* ordered Zn0.75Hg0.25Se [P-43m, #215]: GGA-PBE energy of mixing from ZnSe and HgSe in the F-43m structure 15.89 meV/atom